DFT results

r2SCAN+rVV10 with HSE06 band edges predicts that the As vacancy (V_{As}) in RbGe₃As₃ (Pnma, no. 62) (4c position, (x, y, z) = (0.12, 0.25, 0.42), growth chemical potentials minimizing the defect's E_form) (remark: further charges may be stable) has a formation energy in the +1 charge state with the Fermi level at the valence band maximum of 1.20 eV, a formation energy in the 0 charge state with the Fermi level at the valence band maximum of 1.69 eV and a formation energy in the -1 charge state with the Fermi level at the valence band maximum of 3.00 eV.
r2SCAN+rVV10 with HSE06 band edges gives Co on Bi's site in Cs3Bi2Br9 (P-3m1) (in the growth that favours it most) (remark: further charges may be stable) a formation energy in the 0 charge state with the Fermi level at the valence band maximum of 1.58 eV, a formation energy in the -1 charge state with the Fermi level at the valence band maximum of 2.31 eV and a formation energy in the -2 charge state with the Fermi level at the valence band maximum of 5.65 eV.
r2SCAN with HSE06 band edges predicts that H at an interstitial site (Hᵢ) in SrBa₂SeO₆ (Fm3̄m, no. 225) (Δμ at the growth limit of lowest defect ΔH_f) (remark: further charges may be stable) has a formation energy in the +1 charge state with the Fermi level at the valence band maximum of -0.47 eV, a formation energy in the 0 charge state with the Fermi level at the valence band maximum of 2.70 eV and a formation energy in the -1 charge state with the Fermi level at the valence band maximum of 5.71 eV.
r2SCAN with HSE06 band edges predicts that the Se self-interstitial (Seᵢ) in fischesserite AuAg₃Se₂ (Δμ at the growth limit of lowest defect ΔH_f) (remark: further charges may be stable) has a formation energy in the 0 charge state with the Fermi level at the valence band maximum of 1.10 eV.
r2SCAN+rVV10 with HSE06 band edges gives a Se-on-Te antisite defect (Se_{Te}) in GaInCu₂Te₂Se₂ (C2, no. 5) (Δμ at the growth limit of lowest defect ΔH_f) a formation energy in the 0 charge state with the Fermi level at the valence band maximum of -0.05 eV.
r2SCAN with HSE06 band edges gives N on O's site in ilmenite-type MgSnO3 (R-3) (in the growth that favours it most) a formation energy in the +2 charge state with the Fermi level at the valence band maximum of 0.20 eV, a formation energy in the 0 charge state with the Fermi level at the valence band maximum of 3.23 eV and a formation energy in the -1 charge state with the Fermi level at the valence band maximum of 6.07 eV.
r2SCAN with HSE06 band edges predicts that an Al dopant on a Ti site (Al_{Ti}) in fresnoite (TiBa₂Si₂O₈) (Δμ at the growth limit of lowest defect ΔH_f) (remark: further charges may be stable) has a formation energy in the +2 charge state with the Fermi level at the valence band maximum of -0.76 eV, a formation energy in the +1 charge state with the Fermi level at the valence band maximum of 0.46 eV, a formation energy in the 0 charge state with the Fermi level at the valence band maximum of 1.65 eV and a formation energy in the -1 charge state with the Fermi level at the valence band maximum of 3.99 eV.
r2SCAN+rVV10 with HSE06 band edges gives the S vacancy (V_{S}) in bulk Janus 2H-molybdenum sulfoselenide (Δμ at the growth limit of lowest defect ΔH_f) a formation energy in the 0 charge state with the Fermi level at the valence band maximum of 1.88 eV, a formation energy in the -1 charge state with the Fermi level at the valence band maximum of 2.88 eV and a formation energy in the -2 charge state with the Fermi level at the valence band maximum of 4.46 eV.
r2SCAN with HSE06 band edges predicts that Li vacancy in Li2CdSnS4 (Pmn21) (in the growth that favours it most) (remark: further charges may be stable) has a formation energy in the +3 charge state with the Fermi level at the valence band maximum of 0.64 eV, a formation energy in the +2 charge state with the Fermi level at the valence band maximum of 0.99 eV, a formation energy in the +1 charge state with the Fermi level at the valence band maximum of 1.26 eV, a formation energy in the 0 charge state with the Fermi level at the valence band maximum of 1.45 eV and a formation energy in the -1 charge state with the Fermi level at the valence band maximum of 2.47 eV.
r2SCAN+rVV10 with HSE06 band edges predicts that a La dopant on a Ba site (La_{Ba}) in MgCaBaAsP (Cmc2₁, no. 36) (Δμ at the growth limit of lowest defect ΔH_f) (remark: further charges may be stable) has a formation energy in the +1 charge state with the Fermi level at the valence band maximum of -0.53 eV and a formation energy in the 0 charge state with the Fermi level at the valence band maximum of 0.77 eV.
r2SCAN with HSE06 band edges predicts that a N dopant on an O site (N_{O}) in NbTa₃Li₄O₁₂ (R3, no. 146) (9b site (0.05, 0.34, 0.61), under growth conditions most favorable to the defect) has a formation energy in the +3 charge state with the Fermi level at the valence band maximum of -3.16 eV, a formation energy in the +2 charge state with the Fermi level at the valence band maximum of -1.54 eV, a formation energy in the 0 charge state with the Fermi level at the valence band maximum of 2.77 eV and a formation energy in the -1 charge state with the Fermi level at the valence band maximum of 4.72 eV.
r2SCAN with HSE06 band edges predicts that a Li dopant on a Be site (Li_{Be}) in BeAg₂GeS₄ (I4̄, no. 82) (Δμ at the growth limit of lowest defect ΔH_f) has a formation energy in the 0 charge state with the Fermi level at the valence band maximum of 1.18 eV and a formation energy in the -1 charge state with the Fermi level at the valence band maximum of 1.38 eV.
r2SCAN+rVV10 with HSE06 band edges predicts that the Te vacancy (V_{Te}) in Bi₃AsTe₆ (R3m, no. 160) (3a position (0, 0, 0.7), optimal growth conditions for forming this defect) (remark: further charges may be stable) has a formation energy in the +2 charge state with the Fermi level at the valence band maximum of 0.41 eV and a formation energy in the 0 charge state with the Fermi level at the valence band maximum of 1.39 eV.
r2SCAN+rVV10 with HSE06 band edges predicts that the Se vacancy (V_{Se}) in GeSeS (P2₁/c, no. 14) (Δμ at the growth limit of lowest defect ΔH_f) has a formation energy in the +2 charge state with the Fermi level at the valence band maximum of 0.44 eV, a formation energy in the +1 charge state with the Fermi level at the valence band maximum of 1.10 eV, a formation energy in the 0 charge state with the Fermi level at the valence band maximum of 1.48 eV, a formation energy in the -1 charge state with the Fermi level at the valence band maximum of 3.38 eV and a formation energy in the -2 charge state with the Fermi level at the valence band maximum of 5.44 eV.
r2SCAN with HSE06 band edges gives N on O's site in double perovskite Ba2MgWO6 (Fm-3m) (in the growth that favours it most) a formation energy in the +2 charge state with the Fermi level at the valence band maximum of -0.41 eV, a formation energy in the +1 charge state with the Fermi level at the valence band maximum of 0.68 eV, a formation energy in the 0 charge state with the Fermi level at the valence band maximum of 2.14 eV and a formation energy in the -1 charge state with the Fermi level at the valence band maximum of 3.82 eV.
r2SCAN with HSE06 band edges predicts that a Pb dopant on a Bi site (Pb_{Bi}) in Bi₂Mo₃O₁₂ (dibismuth trimolybdenum dodecaoxide) (P2₁/c, no. 14) (4e site, x = 0.09, y = 0.13, z = 0.42, in the growth limit that most favours the defect) (remark: further charges may be stable) has a formation energy in the +1 charge state with the Fermi level at the valence band maximum of 0.78 eV, a formation energy in the 0 charge state with the Fermi level at the valence band maximum of 1.79 eV and a formation energy in the -1 charge state with the Fermi level at the valence band maximum of 2.65 eV.
r2SCAN with HSE06 band edges predicts that an Al-on-Ta antisite defect (Al_{Ta}) in alumotantite (aluminum orthotantalate) (Δμ at the growth limit of lowest defect ΔH_f) (remark: further charges may be stable) has a formation energy in the 0 charge state with the Fermi level at the valence band maximum of 3.64 eV, a formation energy in the -1 charge state with the Fermi level at the valence band maximum of 4.39 eV and a formation energy in the -2 charge state with the Fermi level at the valence band maximum of 6.16 eV.
r2SCAN with HSE06 band edges predicts that the Co vacancy (V_{Co}) in skutterudite Co₂Ge₃S₃ (Wyckoff site 18f, x = 0.0, y = 0.5, z = 0.76, optimal growth conditions for forming this defect) (remark: further charges may be stable) has a formation energy in the +1 charge state with the Fermi level at the valence band maximum of 2.61 eV, a formation energy in the 0 charge state with the Fermi level at the valence band maximum of 2.34 eV and a formation energy in the -1 charge state with the Fermi level at the valence band maximum of 2.63 eV.
r2SCAN with HSE06 band edges gives a B-on-Al antisite defect (B_{Al}) in BaAl₂O₇B₂ (R32, no. 155) (Δμ at the growth limit of lowest defect ΔH_f) (remark: further charges may be stable) a formation energy in the 0 charge state with the Fermi level at the valence band maximum of 1.09 eV, a formation energy in the -1 charge state with the Fermi level at the valence band maximum of 7.63 eV and a formation energy in the -2 charge state with the Fermi level at the valence band maximum of 13.92 eV.
r2SCAN with HSE06 band edges predicts that a N dopant on an O site (N_{O}) in P₂Te₂O₉ (Cc, no. 9) (4a position (0.48, 0.11, 0.39), optimal growth conditions for forming this defect) has a formation energy in the +3 charge state with the Fermi level at the valence band maximum of 0.98 eV, a formation energy in the +2 charge state with the Fermi level at the valence band maximum of 2.10 eV, a formation energy in the 0 charge state with the Fermi level at the valence band maximum of 3.36 eV and a formation energy in the -1 charge state with the Fermi level at the valence band maximum of 5.15 eV.
r2SCAN with HSE06 band edges predicts that an Al dopant on a Zn site (Al_{Zn}) in Zn₃P₂S₈ (P4̄n2, no. 118) (4h site at (0, 0.5, 0.02), under the most favorable growth conditions for the defect) has a formation energy in the +1 charge state with the Fermi level at the valence band maximum of -0.60 eV, a formation energy in the 0 charge state with the Fermi level at the valence band maximum of 1.86 eV, a formation energy in the -1 charge state with the Fermi level at the valence band maximum of 4.11 eV, a formation energy in the -2 charge state with the Fermi level at the valence band maximum of 7.13 eV and a formation energy in the -3 charge state with the Fermi level at the valence band maximum of 10.69 eV.
r2SCAN with HSE06 band edges gives a K dopant on a Ba site (K_{Ba}) in baryte (barium sulphate) (Δμ at the growth limit of lowest defect ΔH_f) (remark: further charges may be stable) a formation energy in the 0 charge state with the Fermi level at the valence band maximum of 1.09 eV and a formation energy in the -1 charge state with the Fermi level at the valence band maximum of 2.63 eV.
r2SCAN+rVV10 with HSE06 band edges gives Te vacancy in Ag2HgGeTeSe3 (Cm) (in the growth that favours it most) (remark: further charges may be stable) a formation energy in the 0 charge state with the Fermi level at the valence band maximum of 1.22 eV.
r2SCAN with HSE06 band edges predicts that a Zn-on-Ag antisite defect (Zn_{Ag}) in AlZn₂AgSe₄ (I4̄2m, no. 121) (Δμ at the growth limit of lowest defect ΔH_f) has a formation energy in the +1 charge state with the Fermi level at the valence band maximum of -0.91 eV and a formation energy in the 0 charge state with the Fermi level at the valence band maximum of 1.27 eV.